Simulation summary

magnesium cadmium sulfide Mg₅CdS₆ (#12), (1 0 -1) facet / DFT-r2SCAN / surface energy: 0.47 J/m2
rubidium barium bismuth oxide Rb₃BaBi₄O₁₂ (#123), element: O / DFT-r2SCAN / mean O 1s core-level shift due to screening: 0.51 eV
europium silver titanium oxide EuAgTiO₄ (#57) / DFT-r2SCAN / average Bader volume of Ag: 18.5 Å^3 / average Bader volume of Eu: 14.7 Å^3 / average Bader volume of Ti: 7.0 Å^3 / average Bader volume of O: 12.4 Å^3
magnesium yttrium telluride MgY₂Te₄ (#166), using the MgBi₂Te₄ cell parameters / PET-MAD-S 1.6+D3(BJ) (machine-learned potential) / lowest zone-center optical phonon frequency (negative if imaginary): 32.16 cm-1
strontium tungsten molybdenum oxide Sr₂WMoO₆ (#14) / r2SCAN+U / rms vibrational amplitude of Sr in the a direction at 298 K: 0.082 Å / Sr rms displacement from equilibrium along b, ⟨u_b²⟩^(1/2), at 298 K: 0.086 Å / Sr c-axis RMS displacement at 298 K: 0.084 Å / rms vibrational amplitude of W in the a direction at 298 K: 0.052 Å / W rms displacement from equilibrium along b, ⟨u_b²⟩^(1/2), at 298 K: 0.052 Å / W c-axis RMS displacement at 298 K: 0.052 Å
perovskite KMgH₃, at a temperature of 600 K / DFT-r2SCAN / frequency at which the normalised accumulated lattice thermal conductivity reaches 50%: 95 cm-1 / frequency at which the normalised accumulated lattice thermal conductivity reaches 90%: 541 cm-1
Zn₂Ge₃O₈ (#212), O 1s core level / DFT-HSE06 / binding energy with respect to the top of the valence band: 527.07 eV
chalcopyrite MgSiP₂ (#122), silicon on the magnesium site (SiMg) / r2SCAN with HSE06 band edges (remark: further charges may be stable) / ZPL energy for hole capture by the +1 charge state: 1.27 eV / relaxation energy for hole capture in charge state +1: 0.36 eV / average phonon energy for hole capture in charge state +1: 36 meV / S (Huang–Rhys, lower bound) for h⁺ capture at q = +1: 9.8 / classical barrier ΔEb for non-radiative hole capture in the +1 charge state: 0.59 eV / PL band maximum ħω_max for radiative capture of a VBM hole in charge state +1: 0.91 eV
ZrP2O6F2 (P-3m1), sheet, 3 layers / DFT (LDA) / theoretical bandgap energy: 4.22 eV
C12H20N2O2S (P21) / r2SCAN+rVV10 / N 2p orbital occupancy per atom: 3.7 / occupied N 2p band centre relative to the VBM: -4.50 eV / S 3p orbital occupancy per atom: 4.2 / occupied S 3p band centre relative to the VBM: -1.62 eV
amorphous ZrTiO4 / r2SCAN+rVV10 (remark: a learned potential made the glass; this method failed its lab check; its conductivities tend to be low) / Allen-Feldman thermal conductivity at 300 K: 1.10 W/(m K) / thermal diffusivity D at T = 300 K: 0.424 mm²/s
FeOF (#31), at a temperature of 300 K / r2SCAN+U / κph: 7.4 W/(m K) / isotopically pure lattice thermal conductivity: 7.5 W/(m K) / lattice thermal conductivity κL for 100 nm grains: 6.0 W/(m K) / lattice thermal diffusivity: 2.5 mm²/s / isochoric heat capacity per unit volume: 2.99 MJ/(m³ K) / heat-capacity-weighted anharmonic phonon linewidth as a percentage of frequency: 2.4
CsCl-type BaSe / r2SCAN+rVV10 / phonon free energy Fph(50 K): 15 meV/atom / phonon free energy Fph(100 K): 7 meV/atom / phonon free energy Fph(200 K): -25 meV/atom / phonon free energy Fph(298 K): -69 meV/atom / phonon free energy Fph(600 K): -249 meV/atom / phonon free energy Fph(1000 K): -548 meV/atom
body-centered tetragonal In(110) on top of trirutile MgSb₂O₆(100), lattice match 2 / r2SCAN+rVV10 (remark: this method failed a lab check: work of separation) / work of separation W_sep: 1.19 J/m2
Cs3Mg2GeBr9 (P-3m1) / r2SCAN+rVV10 / average volume per atom: 31.6 Å3/atom
Ba₂Ir₂Si₂B (#12) / DFT-r2SCAN / Bader partial charge averaged over Ba sites: 1.27 e / Bader partial charge averaged over Ir sites: -1.73 e / Bader partial charge averaged over Si sites: 0.39 e / Bader partial charge averaged over B sites: 0.14 e
yttrium iron germanide Y₄FeGe₈ (#25) / DFT-r2SCAN / E_f: -0.61 eV/atom
Ca(V₀.₇₅Sc₀.₂₅)₂O₄ (#14), random alloy / r2SCAN+U / mean first-shell distance R for V–O pairs: 2.05 Å / mean first-shell distance R for Sc–O pairs: 2.10 Å
P63/mmc InSe(0001) on P-4m2 AlInP2(100) [zincblende (110)] / r2SCAN+rVV10 with HSE06 band edges / barrier height for holes going from the film to the substrate: 0.04 eV / barrier height for electrons going from the substrate to the film: -1.02 eV
BiCdS₂Cl (#62), at a temperature of 300 K / DFT-r2SCAN / a-axis lattice thermal conductivity: 0.91 W/(m K) / lattice thermal conductivity along the b axis: 1.6 W/(m K) / lattice thermal conductivity along [001]: 0.85 W/(m K)
lanthanum platinum antimonide La₃Pt₃Sb₄ (#220) / r2SCAN+rVV10 / volumetric mass density: 9.88 g/cm³
AgIn₂PSe₂ (#119), +1% biaxial strain in (001), no Poisson relaxation / DFT-PBEsol / total energy per atom referenced to zero strain: 1.997 meV/atom / ⟨σ∥⟩ (tension positive): 1.174 GPa
intermetallic Fe₂Rh (#139) / DFT-r2SCAN / L* (CIELAB colour): 80 / CIELAB a* (+ red, − green): 0.00 / b* value: 0.00 / CIE 1976 a,b chroma: 0.00
CsCl-type RhIn (#221), biaxial ε∥ = -1%, (001) plane / DFT-r2SCAN / lowest zone-center optical phonon frequency (negative if imaginary): 171.6 cm-1
mercury uranium iodide HgU₂I₆ (#162) / r2SCAN+rVV10 / E_f: -0.97 eV/atom
P-4m2 Si3Ge(112) [diamond structure (110)] on Ia-3 Y2O3(110) / r2SCAN+rVV10 / work of separation W_sep: 1.93 J/m2 / minimum interfacial distance: 1.68 Å / interface dipole potential: 2.71 eV
Ti₄V(PO₄)₆ (#148) / r2SCAN+U / electron eff. mass (ab plane): 28 m_e / c-axis electron effective mass: 7.8 m_e
InSb (P4/nmm) / DFT-HSE06 / average DOS within approximately ±0.4 eV of the Fermi level: 0.282 states/eV per atom / highest Γ-point phonon frequency of the simulation cell: 159.5 cm-1
C₁₆H₁₇NO₂S (#2) / r2SCAN+rVV10 / E_hull: 171 meV/atom / cohesive energy per atom: 4.91 eV/atom / volumetric mass density: 1.44 g/cm³
Si₂CN₄ (#41), nickel replacing silicon (NiSi), 25% Ni substitution / DFT-r2SCAN / cell spin magnetic moment: 4 μB / max. atomic spin moment ms: 1.844 μB
intermetallic Ta₄Nb₃Au (#47) / DFT-r2SCAN / Bader partial charge averaged over Ta sites: 0.28 e / Bader partial charge averaged over Nb sites: 0.14 e / Bader partial charge averaged over Au sites: -1.55 e
C₁₂H₁₉NNiSi (#2) / r2SCAN+rVV10 / average Bader volume of N: 15.6 Å^3 / average Bader volume of H: 7.2 Å^3 / average Bader volume of Ni: 15.7 Å^3 / average Bader volume of Si: 7.1 Å^3 / average Bader volume of C: 10.9 Å^3